When monoclinic CrMn2Se6 [C2/m] is calculated with r2SCAN+rVV10, the log moment slope with log volume is 0.40 and the hydrostatic bulk modulus is 33.9 GPa.
When rhombohedral Co14Ga3Y2 [R3m] is calculated with r2SCAN meta-GGA, the log moment slope with log volume is 0.70 and the hydrostatic bulk modulus is 140 GPa.
We ran r2SCAN meta-GGA on TaCoAu [Cmcm] and found that its log moment slope with log volume is 1.60 and its hydrostatic bulk modulus is 193 GPa.
We ran r2SCAN meta-GGA on orthorhombic BCCo2La [Cmcm] and found that its log moment slope with log volume is 6.33 and its hydrostatic bulk modulus is 138 GPa.